First-principles data

[r2SCAN meta-GGA] hexagonal Ir2Si3 (space group P63/mmc): absorption of a small sphere in water (400 to 700 nm) = 18 μm²/μm³, absorption of a small sphere in water (700 to 1350 nm) = 7.1 μm²/μm³
[r2SCAN meta-GGA] rhombohedral CoS2Sb (space group R-3m): absorption of a small sphere in water (400 to 700 nm) = 15 μm²/μm³, absorption of a small sphere in water (700 to 1350 nm) = 5.9 μm²/μm³
[r2SCAN meta-GGA] tetragonal Ga2In2Sn (space group P4/mbm): absorption of a small sphere in water (400 to 700 nm) = 4.2 μm²/μm³, absorption of a small sphere in water (700 to 1350 nm) = 1.1 μm²/μm³
[r2SCAN meta-GGA] tetragonal Fe5Ni (space group P4/mmm): absorption of a small sphere in water (400 to 700 nm) = 15 μm²/μm³, absorption of a small sphere in water (700 to 1350 nm) = 5.8 μm²/μm³
[r2SCAN+rVV10] monoclinic SbSe4Ti (space group C2/m): absorption of a small sphere in water (400 to 700 nm) = 11 μm²/μm³, absorption of a small sphere in water (700 to 1350 nm) = 6.1 μm²/μm³
[r2SCAN meta-GGA] cubic Au4BiSb3 (space group Pm-3m): absorption of a small sphere in water (400 to 700 nm) = 7.2 μm²/μm³, absorption of a small sphere in water (700 to 1350 nm) = 1.8 μm²/μm³
[r2SCAN+rVV10] CrS2 (space group P-3m1): absorption of a small sphere in water (400 to 700 nm) = 13 μm²/μm³, absorption of a small sphere in water (700 to 1350 nm) = 13 μm²/μm³
[r2SCAN meta-GGA] monoclinic RhSc2Si2 (space group C2/m): absorption of a small sphere in water (400 to 700 nm) = 15 μm²/μm³, absorption of a small sphere in water (700 to 1350 nm) = 5.9 μm²/μm³
[r2SCAN meta-GGA] cubic CaInRh4 (space group F-43m): absorption of a small sphere in water (400 to 700 nm) = 15 μm²/μm³, absorption of a small sphere in water (700 to 1350 nm) = 3.4 μm²/μm³
[r2SCAN meta-GGA] tetragonal CN2OSc4 (space group I4/mmm): absorption of a small sphere in water (400 to 700 nm) = 11 μm²/μm³, absorption of a small sphere in water (700 to 1350 nm) = 4.2 μm²/μm³
[r2SCAN meta-GGA] hexagonal Ni6ScSn6 (space group P6/mmm): absorption of a small sphere in water (400 to 700 nm) = 13 μm²/μm³, absorption of a small sphere in water (700 to 1350 nm) = 5.4 μm²/μm³
[r2SCAN meta-GGA] Hf2MoRu (space group P4/mmm): absorption of a small sphere in water (400 to 700 nm) = 15 μm²/μm³, absorption of a small sphere in water (700 to 1350 nm) = 6.0 μm²/μm³
[r2SCAN meta-GGA] cubic Ba4O12Pa3Sr (space group Im-3m): absorption of a small sphere in water (400 to 700 nm) = 0.72 μm²/μm³, absorption of a small sphere in water (700 to 1350 nm) = 0.30 μm²/μm³
[r2SCAN meta-GGA] tetragonal CaCu2Zn2 (space group I4/mmm): absorption of a small sphere in water (400 to 700 nm) = 29 μm²/μm³, absorption of a small sphere in water (700 to 1350 nm) = 2.6 μm²/μm³
[r2SCAN meta-GGA] Rh2CuSb (space group I4/mmm): absorption of a small sphere in water (400 to 700 nm) = 19 μm²/μm³, absorption of a small sphere in water (700 to 1350 nm) = 6.4 μm²/μm³
[r2SCAN meta-GGA] Hf3Ti (space group P63/mmc): absorption of a small sphere in water (400 to 700 nm) = 12 μm²/μm³, absorption of a small sphere in water (700 to 1350 nm) = 4.2 μm²/μm³
[r2SCAN meta-GGA] rhombohedral In4PdRh3 (space group R-3m): absorption of a small sphere in water (400 to 700 nm) = 22 μm²/μm³, absorption of a small sphere in water (700 to 1350 nm) = 8.2 μm²/μm³
[r2SCAN meta-GGA] orthorhombic Ba2In4Pd5 (space group Fmmm): absorption of a small sphere in water (400 to 700 nm) = 26 μm²/μm³, absorption of a small sphere in water (700 to 1350 nm) = 5.9 μm²/μm³
[r2SCAN meta-GGA] hexagonal Ga2Mg3Y3Zn (space group P-62m): absorption of a small sphere in water (400 to 700 nm) = 18 μm²/μm³, absorption of a small sphere in water (700 to 1350 nm) = 4.9 μm²/μm³
[r2SCAN meta-GGA] monoclinic Cu6La: absorption of a small sphere in water (400 to 700 nm) = 19 μm²/μm³, absorption of a small sphere in water (700 to 1350 nm) = 4.4 μm²/μm³
[r2SCAN meta-GGA] tetragonal Ag4Ca2Ga3In (space group P-4m2): absorption of a small sphere in water (400 to 700 nm) = 31 μm²/μm³, absorption of a small sphere in water (700 to 1350 nm) = 3.7 μm²/μm³
[r2SCAN meta-GGA] tetragonal Al3FeRu2 (space group P4/mmm): absorption of a small sphere in water (400 to 700 nm) = 17 μm²/μm³, absorption of a small sphere in water (700 to 1350 nm) = 6.4 μm²/μm³
[r2SCAN meta-GGA] LaMn2Rh3 (space group P6/mmm): absorption of a small sphere in water (400 to 700 nm) = 15 μm²/μm³, absorption of a small sphere in water (700 to 1350 nm) = 4.2 μm²/μm³
[r2SCAN meta-GGA] orthorhombic C4Ti6Zn (space group Cmcm): absorption of a small sphere in water (400 to 700 nm) = 13 μm²/μm³, absorption of a small sphere in water (700 to 1350 nm) = 6.2 μm²/μm³